{"formula": "monoclinic Co2K5S6", "sg": "No. 8", "xc": "r2SCAN", "magnetic moment [μB/atom]": 0.00}
{"formula": "rhombohedral AsEuFZn", "sg": "No. 166", "xc": "r2SCAN", "magnetic moment [μB/atom]": 1.75}
{"formula": "anti-K2NiF4-type As2Ba4O", "xc": "PBE", "magnetic moment [μB/atom]": 0.00}
{"formula": "orthorhombic ClOV", "sg": "No. 59", "case": "2D sheet, thickness 1 layer", "xc": "LDA+U", "magnetic moment [μB/atom]": 0.67}
{"formula": "rhombohedral Ba2H6Sn", "sg": "No. 166", "xc": "r2SCAN", "magnetic moment [μB/atom]": 0.00}
{"formula": "ZrW2", "sg": "Fd-3m", "xc": "PBE", "magnetic moment [μB/atom]": 0.00}
{"formula": "InTeI", "sg": "Pmmn", "xc": "r²SCAN+rVV10", "magnetic moment [μB/atom]": 0.00}
{"formula": "Pd3Zn4", "sg": "R-3", "xc": "r2SCAN", "magnetic moment [μB/atom]": 0.00}